Computed values

## ScUPo3 (Cmcm)
r2SCAN+rVV10 results
mean Bader charge (U): 1.59 e
mean Bader charge (Sc): 1.61 e
mean Bader charge (Po): -1.06 e

## NbIr3(111) [Pm-3m]/WSe2(0001) [P6_3/mmc] interface
r2SCAN+rVV10 results
remark: this method failed a lab check: work of separation
work of separation: 1.31 J/m²